| Compound | Symmetry | Method | Result |
|---|---|---|---|
| Co<sub>3</sub>PdNi | Cmcm, #63 | EAM (force field) | volume of the conventional unit cell (Z = 4) 239.7 Å³ |
| AlB<sub>3</sub>N<sub>4</sub> | P-43m, #215 | MACE-MPA-0 (machine-learned potential) | unit cell volume (Z = 1) 56.41 Å³ |
| Ga4Se3S | P3m1 | MACE-MPA-0+D3(BJ) (machine-learned potential) | cell volume 193.6 Å³; number of formula units Z 1 |
| TlSi3As3 | Pbam | r2SCAN+rVV10 | volume of the unit cell 685.7 Å³; number of formula units Z 4 |